monoclinic GeSc5Se5 (C2/m) was studied in r2SCAN+SOC, where its unit cell volume (22 atoms) equals 486.2 Å³.

Within DFT-PBEsol, orthorhombic CdHg4S5 (Imm2) is found to have a unit cell volume of 504.5 Å³ and a number of formula units Z of 2.

Within BLYP, orthorhombic AgCu5Sn2 (Pmm2) is found to have a unit cell volume of 134.4 Å³, a number of formula units Z of 1 and a volume per atom of 16.79 Å³.

Within DFT-PBE, orthorhombic Si4TaV (F222) is found to have a unit cell volume (24 atoms) of 333.1 Å³ and a volume per atom of 13.88 Å³.

tetragonal As3In3Sr2 (P4mm) was studied in PET-OMat-S (machine-learned potential), where its unit cell volume equals 219.6 Å³ and its number of formula units Z equals 1.

orthorhombic LiO4V2 (Imma) was studied in PBE+U, where its unit cell volume (28 atoms) equals 294.6 Å³.

Within DFT-HSE06, orthorhombic Ag2AsS4Tl (I222) (remark: doubtful) is found to have a unit cell volume of 390.3 Å³ and a number of atoms in the cell of 16.

AuPd4Sb (R-3m) was studied in DFT-HSE06, where its unit cell volume (hexagonal axes) equals 344.3 Å³ and its number of formula units Z equals 3.

Within DFT-PBE, NaTiSi2O6 (C2/c) is found to have a unit cell volume of 447.5 Å³, a number of formula units Z of 4 and a volume per atom of 11.19 Å³.

tetragonal CoIn8Sc2 (P4/mmm) was studied in DFT-r2SCAN, where its unit cell volume equals 236.9 Å³ and its number of formula units Z equals 1.

Within DFT (LDA), tetragonal HfO6Sr2Ti (P4/mmm) is found to have a unit cell volume of 125.3 Å³ and a number of formula units Z of 1.

Within AM05, cubic perovskite silver tantalate is found to have a unit cell volume (5 atoms) of 61.90 Å³.

Within r2SCANh, tetragonal AlPbRe (I4mm) is found to have a unit cell volume of 104.1 Å³ and a number of formula units Z of 2.

Within DFT (LDA), HS (P41212) is found to have a unit cell volume (16 atoms) of 214.5 Å³ and a volume per atom of 13.40 Å³.

orthorhombic CdPbS4Sn2 (Cmmm) was studied in PET-OMat-S (machine-learned potential), where its unit cell volume (Z = 2) equals 391.0 Å³.

tetragonal AlGa2P3 (I-4m2) was studied in DFT-PBEsol, where its unit cell volume equals 242.6 Å³ and its number of atoms in the cell equals 12.